| Formula | Space group | Case | Theory | CBM depth below vacuum [eV] |
|---|---|---|---|---|
| LiBa₂ReN₄ | P2₁/m | (101̄) facet, Ba termination above Li, from the bulk band edges | r2SCAN | 0.62 |